Ca₂Hf₃O₈ (space group Pm, monoclinic); r²SCAN; cell volume V: 499.2 Å³; number of formula units Z: 3
Ac₂SeTeBr₂ (space group P-3m1, trigonal); r2SCAN+rVV10; unit cell volume: 188.9 Å³; number of formula units Z: 1
W₃Al₂GeSi₃ (space group C2, monoclinic); r²SCAN; volume of the conventional unit cell (18 atoms): 254.9 Å³
AcW₄Mo₂N₉ (space group Cm, monoclinic); r²SCAN; cell volume: 404.5 Å³; number of formula units Z: 2; volume per atom: 12.64 Å³
Ti2InS (space group R3m); PET-OMAD-S (machine-learned potential); volume of the conventional unit cell (hexagonal axes, 12 atoms): 206.3 Å³
Ag₂In (space group R-3m, rhombohedral); PET-OMAD-S (machine-learned potential); cell volume (hexagonal axes, Z = 3): 167.9 Å³; volume per atom: 18.66 Å³
Zr₅Pt₂In₄ (space group Pnnm, orthorhombic); r²SCAN; volume of the conventional unit cell (44 atoms): 923.1 Å³
Hg₃HfSe₂Br₆ (space group P2₁/c, monoclinic); PET-OMat-S (machine-learned potential); unit-cell volume (Z = 2): 798.2 Å³
ZrNbS₃Te (space group P3m1, trigonal); PBE+D3(BJ); volume of the conventional unit cell (Z = 1): 127.0 Å³; volume per atom: 21.16 Å³
vacancy-ordered double perovskite cesium hexaiodostannate; LDA; volume of the conventional unit cell (36 atoms): 1456 Å³; volume per atom: 40.44 Å³
In₃SbS₆ (space group P2₁/m, monoclinic); MACE-MPA-0 (machine-learned potential); volume of the unit cell (20 atoms): 503.6 Å³
tetragonal PdO (space group P42/mmc); r²SCAN; unit-cell volume (4 atoms): 50.15 Å³
Ti₃AlC (space group Pm-3m, cubic); LDA; volume of the conventional unit cell (5 atoms): 69.66 Å³
Fe2Co3 (space group I4/mmm); MACE-MPA-0 (machine-learned potential); cell volume V: 115.6 Å³; number of formula units Z: 2
HfVS₄ (space group P2/m, monoclinic); r2SCAN+D3(BJ); volume of the conventional unit cell (6 atoms): 119.0 Å³
DyPt₄In₄ (space group P6₃/mmc, hexagonal); r²SCAN; unit cell volume (Z = 2): 361.4 Å³; volume per atom: 20.08 Å³